{"compound": "BaIrIn6", "space_group": "P4/mmm", "method": "DFT-r2SCAN", "volume of the conventional unit cell [Å³]": 209.9, "number of atoms in the cell": 8}
{"compound": "Nb1 Sn1 Zr1", "space_group": "#139", "method": "r2SCAN+D3(BJ)-ATM", "unit cell volume [Å³]": 252.3, "number of atoms in the cell": 12}
{"compound": "Fe2O3·H2O", "space_group": "#13", "method": "r2SCAN+U+rVV10", "unit cell volume (16 atoms) [Å³]": 143.2}
{"compound": "Ca2 In6 Pt1", "space_group": "#164", "method": "DFT-r2SCAN", "unit-cell volume (9 atoms) [Å³]": 223.1}
{"compound": "B1 Li1 O2", "space_group": "#36", "method": "DFT-HSE06", "conventional cell volume (Z = 4) [Å³]": 110.2, "volume per atom [Å³]": 6.890}
{"compound": "Fe3Ni2", "space_group": "P-3m1", "method": "DFT-PBEsol", "unit-cell volume (Z = 1) [Å³]": 61.41}
{"compound": "S3 Se1 W2", "space_group": "#8", "method": "PBE+D3(BJ)", "unit cell volume [Å³]": 432.6, "number of atoms in the cell": 24, "volume per atom [Å³]": 18.03}
{"compound": "Cr3Al8", "space_group": "C2/m", "method": "DFT-r2SCAN", "volume of the conventional unit cell (Z = 2) [Å³]": 325.8}
{"compound": "O7 Sn2 Zn3", "space_group": "#36", "method": "DFT-HSE06", "cell volume [Å³]": 531.8, "number of atoms in the cell": 48}
{"compound": "Hg2 Mg4 S1 Te5", "space_group": "#1", "method": "PET-OMAD-S (machine-learned potential)", "volume of the conventional unit cell [Å³]": 382.1, "number of atoms in the cell": 12}
{"compound": "LaLuCN2O2", "space_group": "P3m1", "method": "DFT-r2SCAN", "cell volume [Å³]": 104.3, "number of atoms in the cell": 7}
{"compound": "Al1 O3 Sc1", "space_group": "#74", "method": "SevenNet-0 (machine-learned potential)", "unit cell volume [Å³]": 195.8, "number of atoms in the cell": 20}
{"compound": "Be2 P3 Sb1 Sn2", "space_group": "#5", "method": "HISS+SOC", "unit-cell volume [Å³]": 340.7, "number of formula units Z": 2}
{"compound": "Se1 Tl2", "space_group": "#164", "method": "optPBE-vdW", "unit-cell volume [Å³]": 105.0, "number of atoms in the cell": 3, "volume per atom [Å³]": 35.00}
{"compound": "Hf1 Nb2 Rh6 Zn3", "space_group": "#71", "method": "DFT-HSE06", "volume of the conventional unit cell (Z = 2) [Å³]": 353.4}
{"compound": "O5 V2", "space_group": "#1", "method": "DFT-r2SCAN", "cell volume [Å³]": 538.9, "number of atoms in the cell": 42, "volume per atom [Å³]": 12.83}
{"compound": "Ca1 Ga1 Sc1", "space_group": "#129", "method": "DFT-r2SCAN", "conventional cell volume [Å³]": 157.7, "number of formula units Z": 2}
{"compound": "As1 Ga1 O4", "space_group": "#65", "method": "HISS", "cell volume V (12 atoms) [Å³]": 111.5}
{"compound": "Rb2CuAlP2", "space_group": "P42/m", "method": "DFT-HSE06", "conventional cell volume (12 atoms) [Å³]": 329.3}
{"compound": "Ge1 Pt1 Sr2", "space_group": "#38", "method": "r2SCAN+rVV10", "volume of the unit cell [Å³]": 224.7, "number of formula units Z": 2}
{"compound": "Cu2Al", "space_group": "Fm-3m", "method": "optB88-vdW", "conventional cell volume (12 atoms) [Å³]": 182.4, "volume per atom [Å³]": 15.20}
{"compound": "Be1 Cu4 S7 Si2", "space_group": "#9", "method": "DFT-HSE06", "unit cell volume [Å³]": 966.6, "number of atoms in the cell": 56}
{"compound": "alpha2-Au3Zn", "method": "DFT-r2SCAN", "volume of the unit cell [Å³]": 531.8, "number of formula units Z": 8}
{"compound": "Hf2 Se6 Zr1", "space_group": "#12", "method": "PBE+D3(BJ)", "cell volume (Z = 2) [Å³]": 436.6}